Computed values

r2SCAN shifted to the HSE06 gap run on KNbWO6 (Ima2) finished: optical absorption edge at 1 μm⁻¹ (direct transitions only) = 4.76 eV, computed absorption onset energy minus bandgap = 0.09 eV, optical absorption edge at 10 μm⁻¹ (direct transitions only) = 4.87 eV, direct-transition absorption coefficient α(589 nm) = 0.00 per μm, ideal solar cell efficiency for a 0.5 μm thick absorber with direct absorption only = 0.0 %